First-principles data

## F6ReSr [Fm-3m]
HSE06 results
remark: other calculations of this phase find no net moment
total spin moment per formula unit: 3.00 μB

## O2PdS2Sc2 [C2/m]
r²SCAN results
total spin moment per formula unit: 0.00 μB

## Al4Fe5Ge [P4/mmm]
LDA+SOC results
remark: another spin order may be lower
total spin moment per formula unit: 2.23 μB

## CrO8RbTe2 [P-3]
mBJ results
remark: another spin order may be lower
total spin moment per formula unit: 3.0 μB

## chromic sulfate [R-3]
LDA results
remark: in its own antiferromagnetic order
total spin moment per formula unit: 0.00 μB

## Hg3Ni2Sb3 [Pn-3m]
PBE results
total spin moment per formula unit: 0.00 μB

## Ba3NNb5O14 [Cm]
r2SCANh results
total spin moment per formula unit: 0.00 μB

## Sc2SeSi [Cmcm]
r²SCAN results
total spin moment per formula unit: 0.00 μB